| compound | theory | remark | result |
|---|---|---|---|
| InAs1−xPx (x = 0.875)/Zn0.125Mg0.875S0.75Te0.25 interface grown on CdS0.9375Te0.0625(110) | HSE06+SOC | - | hole barrier from the first layer into the second 0.777 eV; calculated first layer's gap 1.231 eV; calculated second layer's gap 2.816 eV |
| Ge/In0.0625Ga0.9375As0.6875P0.3125 interface grown on GaAs(110) | HSE06+SOC | - | hole barrier from the first layer into the second 0.676 eV; calculated first layer's gap 0.711 eV; calculated second layer's gap 1.451 eV |
| β-Al1.25In0.25Ga0.5O3/β-(AlxIn1−x)2O3 (x = 0.75) interface grown on β-Al1.5In0.5O3(−201) | a dielectric-dependent hybrid+SOC | this method failed a lab check: barrier for holes | hole barrier from the first layer into the second -0.083 eV |
| In0.25Al0.75As0.3125P0.6875/Ge interface grown on Ge(110) | HSE06+SOC | - | hole barrier from the first layer into the second -1.291 eV; calculated first layer's gap 2.070 eV; calculated second layer's gap 0.716 eV |
| In0.1875Al0.3125Ga0.5As/ZnSe interface grown on Ge(110) | HSE06+SOC | - | hole barrier from the first layer into the second 0.891 eV; calculated first layer's gap 1.565 eV; calculated second layer's gap 2.319 eV |
| CaHfO3/CaSnO3 interface grown on GdScO3(001) | a dielectric-dependent hybrid+SOC | - | hole barrier from the first layer into the second 0.374 eV; calculated first layer's gap 6.71 eV; calculated second layer's gap 4.95 eV |
| KTaxNb1−xO3 (x = 0.5)/YLuO3 interface grown on NdScO3(001) | a dielectric-dependent hybrid+SOC | - | hole barrier from the first layer into the second -0.282 eV; calculated first layer's gap 3.246 eV; calculated second layer's gap 6.363 eV |
| InxGa1−xN (x = 0.375)/In0.3125Al0.125Ga0.5625N interface grown on In0.375Ga0.625N(10−10) | HSE06+SOC | this method failed a lab check: barrier for holes | hole barrier from the first layer into the second -0.0311 eV |
| BaZrO3/PbZrO3 interface grown on PbZrO3(001) | a dielectric-dependent hybrid+SOC | - | hole barrier from the first layer into the second -1.019 eV; calculated first layer's gap 5.262 eV; calculated second layer's gap 3.495 eV |
| LaAlO3/CaSn0.25Ti0.75O3 on LaAlO3(001) | a dielectric-dependent hybrid+SOC | - | hole barrier from the first layer into the second 0.042 eV; calculated first layer's gap 5.680 eV; calculated second layer's gap 4.356 eV |
| ZnO/MgxZn1−xO (x = 0.3125) interface grown on ZnO(0001) | HSE06+SOC | this method failed a lab check: barrier for holes | hole barrier from the first layer into the second 0.281 eV |
| InP/Hg0.5Zn0.1875Mg0.3125S0.1875Se0.8125 interface grown on InP(110) | HSE06+SOC | - | hole barrier from the first layer into the second 0.370 eV; calculated first layer's gap 1.38 eV; calculated second layer's gap 1.26 eV |